{"compound": "(001)-oriented La2ScRhO6 surface", "space_group": "No. 14", "system": "top layer a half layer of La2O2, then 2 O", "method": "r2SCAN meta-GGA", "bulk CBM minus lowest unoccupied surface-state energy [eV]": 1.34, "scalar surface stress ½ Tr f (positive if tensile) [N/m]": 0.0}